Calculations on orthorhombic calcium copper beryllium oxide Ca3Cu12BeO16 in Fmm2 with DFT-HSE06 yield a unit-cell volume (Z = 4) of 1354 Å³.
With MACE-MPA-0 (machine-learned potential), we obtain for tetragonal barium hafnium titanium oxide Ba4Hf3TiO11 in P4mm a unit-cell volume (19 atoms) of 292.9 Å³ and a volume per atom of 15.41 Å³.
With r²SCAN+U, we obtain for triclinic Li3Ni5OF11 in P1 a volume of the unit cell (20 atoms) of 206.8 Å³.
With GAM, we obtain for cubic intermetallic PtPd6Ag in Fm-3m a cell volume (Z = 4) of 521.0 Å³.
With DFT-r2SCAN, we obtain for trigonal Li2RhO2F in P-3m1 a volume of the unit cell (Z = 1) of 54.31 Å³ and a volume per atom of 9.052 Å³.
With MACE-MPA-0 (machine-learned potential), we obtain for rhombohedral intermetallic SrMgPdZn in R3m a unit-cell volume (hexagonal axes) of 302.8 Å³ and a number of formula units Z of 3.
Calculations on ZnIn2Se3S in Cm with DFT-HSE06 yield a unit-cell volume of 375.0 Å³ and a number of formula units Z of 2.
With DFT-r2SCAN, we obtain for Na2CdGeO4 in I-4 a unit-cell volume (Z = 2) of 232.0 Å³.
With DFT-r2SCAN, we obtain for Sc5Mo2C7 in Imm2 a cell volume V (28 atoms) of 331.2 Å³.
Calculations on ZnTe in F-43m with DFT-PBEsol yield a unit cell volume (8 atoms) of 223.5 Å³.
Calculations on GaAl2AsN2 in P3m1 with DFT-r2SCAN yield a unit cell volume (12 atoms) of 173.5 Å³ and a volume per atom of 14.46 Å³.
Calculations on C6H7ClN2O2 in P-1 with r²SCAN+rVV10 yield a volume of the unit cell of 366.8 Å³, a number of atoms in the cell of 36 and a volume per atom of 10.19 Å³.